Simulation summary

Compound & Case & Method & Heat of solution of sodium on the tantalum sublattice [eV] & ΔH_sol(Na on Ta site) at saturation [eV] & Volume change per Na atom substituting for Ta [Å³] & Binding energy between a vacancy and substitutional sodium on the tantalum site [eV] \\
\hline
beta-Ta2N & dilute limit of Na doping & r²SCAN & 1.97 & 1.97 & 1.1 & -0.01 \\